DFT results

compound; symmetry; system; method; result
chalcopyrite AgAlS2; -; electron carriers; r2SCAN + SOC; "peak thermoelectric power factor per relaxation time at 300 K 2.0 ×10¹⁰ W/(m K² s); peak thermoelectric power factor per relaxation time at 600 K 5.5 ×10¹⁰ W/(m K² s); peak thermoelectric power factor per relaxation time at 900 K 9.9 ×10¹⁰ W/(m K² s)"
La5GaSe8; I-4; electron carriers; HSE06 + SOC; maximum power factor per unit relaxation time (PF/τ) for Seebeck magnitudes ≥ 100 μV/K at 300 K 2.8 ×10¹⁰ W/(m K² s)
α-quartz SiO2; -; holes; HSE06 + SOC; "peak thermoelectric power factor per relaxation time at 300 K 28 ×10¹⁰ W/(m K² s); peak thermoelectric power factor per relaxation time at 600 K 32 ×10¹⁰ W/(m K² s); peak thermoelectric power factor per relaxation time at 900 K 33 ×10¹⁰ W/(m K² s)"
Cd2Si2As3P; C2; holes; HSE06 + SOC; "peak thermoelectric power factor per relaxation time at 300 K 16 ×10¹⁰ W/(m K² s); peak thermoelectric power factor per relaxation time at 600 K 42 ×10¹⁰ W/(m K² s); peak thermoelectric power factor per relaxation time at 900 K 62 ×10¹⁰ W/(m K² s)"